First-principles data

When CdBrCl (space group Pnma) is calculated with r²SCAN+rVV10, averaged at 300 K, the mean hole mass is 2.28 mₑ.
When SrAu2Zn4 (space group P42/mnm) is calculated with DFT-r2SCAN, the elastic constant (C11) is 85.2 GPa, the elastic constant (C12) is 73.8 GPa, the elastic constant (C13) is 76.0 GPa, the elastic constant (C33) is 121 GPa, the elastic constant (C44) is 30.3 GPa and the elastic constant (C66) is 27.7 GPa.
We ran r²SCAN+rVV10 on CsCeSeF2 (space group Cmcm) and found that its states at the Fermi level per eV per atom of its element (Ce 5d) is 0.027, its states at the Fermi level per eV per atom of its element (Ce 4f) is 0.91, its states at the Fermi level per eV per atom of its element (Se 4p) is 0.001 and its states at the Fermi level per eV per atom of its element (F 2p) is 0.00.
We ran DFT-HSE06 on NiP2O6 (space group C2/c) and found that its sizes of the largest moments within atomic spheres (Ni) is 1.75 μB.